1. monoclinic Ag$_3$In$_5$ intermetallic (space group Cm, no. 8): r2SCAN mean distance from the In site to its 12 nearest neighbours 3.218 Å